DFT results

## Cs2MoO4 (Cmcm)
DFT-PBE results
conventional cell volume (Z = 4): 725.2 Å³
volume per atom: 25.90 Å³

## Sc2InAlN4 (R-3m)
MS1 results
unit-cell volume (hexagonal axes): 265.2 Å³
number of formula units Z: 3

## MgSb3Te2 (P-3m1)
r2SCAN+rVV10 results
cell volume (Z = 1): 173.3 Å³

## HfZrCo2Ni2In2 (P-4m2)
DFT-PBEsol results
unit cell volume: 118.8 Å³
number of atoms in the cell: 8
volume per atom: 14.86 Å³

## Li2PbSnI6 (R3)
r2SCAN+rVV10 results
conventional cell volume (hexagonal axes): 1086 Å³
number of atoms in the cell: 30

## GeSi2C2Sn (Cm)
DFT (r2SCAN) results
unit cell volume (12 atoms): 182.3 Å³
volume per atom: 15.19 Å³

## Mg4Bi2BrCl (P2/m)
PET-OMat-S (machine-learned potential) results
remark: doubtful: the cells may differ in a second way, such as a distortion that only some of them made, so their differences needn't come from the stated change
volume of the conventional unit cell: 274.2 Å³
number of atoms in the cell: 8

## Ta3Nb4N7 (C2/m)
DFT-PBE results
unit cell volume: 305.7 Å³
number of formula units Z: 2